formula; space group; theory; net magnetic moment μ [μ_B/atom]
Hf2WN2; I4/mmm; DFT (r2SCAN); 0.00
Gd2SnS2Br4; P-3m1; r²SCAN+rVV10; 0.00
YPd; Pm-3m; DFT (PBE); 0.00
MoO3·H2O; Cc; r²SCAN+rVV10; 0.00
RbNaNb2O6; R3m; DFT (r2SCAN); 0.00
VTcB2; I41md; DFT (r2SCAN); 0.00
MgAlO(PO4); P21/c; DFT (r2SCAN); 0.00
LiScS2; P2/m; DFT (r2SCAN); 0.00